According to DFT-r2SCAN, ScHf3Ir2 (space group No. 26) has an Im ε_inter at ħω = 0.5 eV of 47, an Im ε_inter at ħω = 0.75 eV of 27, an Im ε_inter at ħω = 1 eV of 22, an Im ε_inter at ħω = 1.25 eV of 20, an Im ε_inter at ħω = 1.5 eV of 18 and an Im ε_inter at ħω = 2 eV of 18.

At the DFT-r2SCAN level, Ca4LaO(BO3)3 (space group No. 8) shows a heat of formation of -3.2 eV atom⁻¹.

According to DFT-r2SCAN, HfNiGa2 (space group No. 63) has a magnitude of C_Q(Ni) of 12.3 MHz, a position of the highest-frequency peak in the nickel NQR spectrum of 6.51 MHz, a Ga-site V_zz of 4.72 ×10²¹ V/m², a quadrupole asymmetry parameter for gallium of 0.20, a magnitude of C_Q(Ga) of 19.5 MHz and a position of the highest-frequency peak in the gallium NQR spectrum of 9.81 MHz.

At the DFT-r2SCAN level, Hf2V4Ge3C3 (space group No. 15) shows a bulk resistivity times mean free path along the axis where the product is largest of 36.1 ×10⁻¹⁶ Ω m².

According to DFT-r2SCAN, vanadium diffusing interstitially in rutile SnO2 (charge state +3, unpaired electrons: 2) has a migration barrier height along [0 0 1] of 0.77 eV and an E_m (3D, upper bound) of 1.79 eV.

At the DFT-r2SCAN level, SrAgScTeO6 (space group P21) shows a density ρ of 6.16 g/cm^3 and a crystal binding energy relative to isolated atoms of 4.99 eV atom⁻¹.

According to DFT-r2SCAN, Zr3Mn2Pt (space group No. 123) has an elastic constant C11 of 120 GPa, an elastic constant C12 of 97.9 GPa, an elastic constant C13 of 75.5 GPa, an elastic constant C33 of 101 GPa, an elastic constant C44 of 44.4 GPa and an elastic constant C66 of 39.0 GPa.

According to PBE0, the Li_i-Lu_Hf complex in m-HfO2 (remark: some electrons of Lu_Hf–Li_i(-1) may be the host's own) has a pair binding energy ((Lu_Hf-Li_i)[-] from Lu_Hf[-] + Li_i[0], positive means attraction) of 0.16 eV.

According to DFT-r2SCAN, Ti6RuZn5 (space group Cmmm) has a 3d-projected local density of states at the Fermi level per eV per titanium atom of 0.37, a 4d-projected local density of states at the Fermi level per eV per ruthenium atom of 0.075 and a 3d-projected local density of states at the Fermi level per eV per zinc atom of 0.005.

According to DFT-r2SCAN, Tb2MnGa6 (space group No. 225) has an Im ε_inter at ħω = 3 eV of 20 and an Im ε_inter at ħω = 5 eV of 9.6.

According to r²SCAN+U+rVV10, Ti3PoCl7 (space group P3m1) has an effective valence band density of states (300 K) of 1.1e+20 cm⁻³, a VB1–VB2 splitting in the spin channel of the VBM of 0.04 eV and a magnitude of the VBM offset between spin channels of 0.60 eV.

According to DFT-r2SCAN, SrPd9Pt3 (space group No. 12) has a heat of formation of -0.2 eV atom⁻¹.

At the DFT-r2SCAN level, the (10-11) surface of Ta4AlC3 (space group P63/mmc) (ending in C (out of TaC) over C, C, Ta, Ta (out of TaC) and Ta) shows an E_vac − E_F of 5.1 eV.

At the DFT-r2SCAN level, CaMg3Si3O10 (space group P-1) shows an average volume of calcium atoms by Bader partitioning of 11.6 Å³, an average volume of magnesium atoms by Bader partitioning of 4.6 Å³, an average volume of silicon atoms by Bader partitioning of 2.8 Å³ and an average volume of oxygen atoms by Bader partitioning of 14.7 Å³.

At the DFT-HSE06 level, BSb (space group No. 136) shows a lowest ω_opt(Γ) (< 0 if imaginary) of 38.10 cm⁻¹.

At the r²SCAN+rVV10 level, HfO2(010) (Pbca)/trigonal SiO2(10-10) shows a shortest distance across the interface of 1.64 Å.